Simulation summary

Formula; Symmetry; Theory; Longest Mg–neighbour distance in the first coordination sphere [Å]
Mg4ZnO5; Immm; r²SCAN; 2.107